{"compound": "Na3Cu26", "space_group": "Cmcm", "method": "r2SCAN+rVV10", "cell volume V (Z = 4) [Å³]": 1609, "volume per atom [Å³]": 13.87}
{"compound": "NbSbF", "space_group": "R3m", "method": "DFT (PBE)", "cell volume V (hexagonal axes) [Å³]": 188.9, "number of formula units Z": 3}
{"compound": "BeSnN₂", "space_group": "I4̄2d", "method": "r2SCAN meta-GGA", "cell volume V [Å³]": 176.2, "number of formula units Z": 4, "volume per atom [Å³]": 11.01}
{"compound": "PbCa₂CuSi₂O₈", "space_group": "P3̄m1", "method": "revTPSS", "cell volume V [Å³]": 171.2, "number of atoms in the cell": 14}
{"compound": "Nb2CSeTe", "space_group": "Cm", "method": "vdW-DF2", "cell volume V [Å³]": 206.2, "number of atoms in the cell": 10}
{"compound": "In₂Ga₃AsN₄", "space_group": "P1", "method": "DFT (PBEsol)", "cell volume V (10 atoms) [Å³]": 147.4, "volume per atom [Å³]": 14.74}
{"compound": "Ge2AsSe", "space_group": "R-3m", "method": "DFT (PBEsol)", "cell volume V (hexagonal axes) [Å³]": 240.2, "number of atoms in the cell": 12, "volume per atom [Å³]": 20.02}
{"compound": "LuBiAl₂O₆", "space_group": "P4/mmm", "method": "PBEsol+U", "cell volume V (10 atoms) [Å³]": 100.9}
{"compound": "Mg3Cu3Ag2", "space_group": "C222", "method": "PET-OMAD-S (machine-learned potential)", "cell volume V [Å³]": 244.2, "number of atoms in the cell": 16}
{"compound": "Sc5Al3N8", "space_group": "Pmmm", "method": "r2SCAN meta-GGA", "cell volume V (16 atoms) [Å³]": 165.5, "volume per atom [Å³]": 10.35}
{"compound": "La6MoO12", "space_group": "R-3", "method": "PET-OMat-S (machine-learned potential)", "cell volume V (hexagonal axes, 57 atoms) [Å³]": 922.2}
{"compound": "BiSb", "space_group": "Fm3̄m", "method": "PBE+D3(BJ)", "cell volume V [Å³]": 254.4, "number of formula units Z": 4}
{"compound": "ZrTi₂Si₂", "space_group": "P4/mbm", "method": "DFT (PBEsol)", "cell volume V (Z = 2) [Å³]": 159.0, "volume per atom [Å³]": 15.90}
{"compound": "ScGaInYN₄", "space_group": "Pm", "method": "HSE06 hybrid DFT", "cell volume V [Å³]": 117.7, "number of formula units Z": 1}
{"compound": "InWO₄", "space_group": "Cmmm", "method": "r2SCAN+U", "cell volume V (12 atoms) [Å³]": 145.3}
{"compound": "MnFeAs", "space_group": "Pnma", "method": "r2SCAN meta-GGA", "cell volume V (Z = 4) [Å³]": 179.9}
{"compound": "PbTi₂O₅", "space_group": "Pmmn", "method": "DFT (PBEsol)", "cell volume V (Z = 2) [Å³]": 219.6, "volume per atom [Å³]": 13.72}
{"compound": "Co₆Li₂CdSi₃", "space_group": "Cmmm", "method": "DFT (PBEsol)", "cell volume V [Å³]": 268.7, "number of formula units Z": 2}
{"compound": "C15 ZrV2", "space_group": "Fd-3m", "method": "optB88-vdW", "cell volume V [Å³]": 397.4, "number of atoms in the cell": 24}
{"compound": "tetragonal BaO2", "space_group": "I4/mmm", "method": "DFT (PBEsol)", "cell volume V (6 atoms) [Å³]": 96.17}
{"compound": "HfCuSiAs", "space_group": "P4/nmm", "method": "r2SCAN meta-GGA", "cell volume V [Å³]": 126.7, "number of atoms in the cell": 8}
{"compound": "SrGe₇P₁₀", "space_group": "P1", "method": "DFT (PBEsol)", "cell volume V (Z = 1) [Å³]": 378.2, "volume per atom [Å³]": 21.01}
{"compound": "CdHgS₂", "space_group": "R3m", "method": "DFT (PBEsol)", "cell volume V (hexagonal axes) [Å³]": 301.9, "number of formula units Z": 3, "volume per atom [Å³]": 25.16}
{"compound": "Au₄GaSn", "space_group": "C2/m", "method": "r2SCAN meta-GGA", "cell volume V [Å³]": 239.8, "number of atoms in the cell": 12}